TiMnCoRh (space group F-43m)
functional: DFT-r2SCAN
logarithmic derivative of the magnetic moment with respect to volume: 0.90
incompressibility K: 174 GPa

CsFe₃(SeO₃)₂F₆ (space group P-3m1)
functional: r²SCAN+U
ΔE_hull: 0.0 meV/atom
mass density: 4.03 g/cm^3

L21 Ni₂NbSn, (100) face, a half-occupied layer of NbSn termination above 2 Ni
functional: DFT-r2SCAN
mean in-plane tensile surface stress: 1.7 N/m

ordered PbS₀.₆Se₀.₄ (space group I4/mmm)
functional: DFT-PBEsol
elastic stiffness coefficient c44: 18.68 GPa
Poisson's ratio νH in the Hill approximation: 0.266
polycrystalline longitudinal sound velocity: 3.528 km/s
aggregate shear-wave velocity VS: 1.992 km/s
Debye temperature from elastic constants: 220.4 K

Li₃Sr₂IrO₆ (lithium strontium iridium oxide) (space group P-1)
functional: DFT-r2SCAN
maximum spin moment within an atomic sphere: 0.86 μ_B

silver metaphosphate (space group Pnma)
functional: DFT-r2SCAN
effective mass of electrons: 0.59 m0

La₄SnSeS₂ (space group P2/m)
functional: r²SCAN+rVV10
La 5d partial density of states at the Fermi level per eV per La atom: 0.54
La 4f partial density of states at the Fermi level per eV per La atom: 0.11
Sn 5s partial density of states at the Fermi level per eV per Sn atom: 0.001
Sn 5p partial density of states at the Fermi level per eV per Sn atom: 0.23
Se 4p partial density of states at the Fermi level per eV per Se atom: 0.056
S 3p partial density of states at the Fermi level per eV per S atom: 0.049

Y-Hf-In compound YHfIn (space group P4/nmm)
functional: DFT-r2SCAN
maximum spin moment within an atomic sphere: 0.40 μ_B

Co2NiAg3 (space group P3m1)
functional: DFT-PBEsol
magnetic moment: 0.66 Bohr magnetons per atom

Ca-Y-Au-In compound CaY₂Au₄In (space group R-3m)
functional: DFT-r2SCAN
spectral width of the hyperbolic regime: 0.00 eV
mean interband ε″ (800–2500 nm): 46

aluminum arsenide, pair made of Be on the Al site and Be on the Al site
functional: DFT-HSE06
pair binding energy for Be_Al⁻¹ + Be_Al⁻¹ + 2 h⁺ -> (Be_Al-Be_Al)⁰ (positive if bound): 0.34 eV
pair binding energy for Be_Al⁻¹ + Be_Al⁻¹ + h⁺ -> (Be_Al-Be_Al)⁻¹ (positive if bound): 0.01 eV
pair binding energy for Be_Al⁻¹ + Be_Al⁻¹ -> (Be_Al-Be_Al)⁻² (positive if bound): -0.40 eV

K3P (space group P63/mmc)
functional: DFT-PBEsol
remark: doubtful
CTE perpendicular to c at 300 K: 36.89 ×10⁻⁶ K⁻¹